First-principles data

Formula, Space group, Theory, Magnetic moment [Bohr magnetons per atom]
AgPbF4, I4/mcm, r²SCAN, 0.00